First-principles data

AgCeKS3 (Cmcm, no. 63); r²SCAN+rVV10; G: 20.7 GPa; modulus of elasticity: 51.8 GPa; Poisson's ratio ν: 0.25; density: 4.29 g/cm3; bulk modulus of elasticity: 31.9 GPa; universal anisotropy: 1.9